Computed values

Y4HfN5 [I4] by r2SCAN → CIELAB lightness L* 42, CIE 1976 a* coordinate -7, color parameter b* -21, chroma in the CIE L*a*b* colour space 23
Fe-Ir-Zn compound FeIr₃Zn₂ [Cmmm] by r2SCAN → bulk elastic modulus 240 GPa
lithium strontium nickel hydride (Li₂SrNiH₈) [P-3m1] by r2SCAN → m_n* parallel to the (001) plane 0.47 mₑ, electron effective mass along [001] 0.52 mₑ
V-Cu-Ga compound V₂CuGa [P4/mmm] by r2SCAN → 4p orbital population per Ga atom (occupied states) 2.7, occupied Ga 4p band center relative to the Fermi level -3.19 eV